According to r²SCAN, TlYMo₂O₈ in P3̄m1 has a volume of the unit cell of 233.6 Å³ and a number of formula units Z of 1.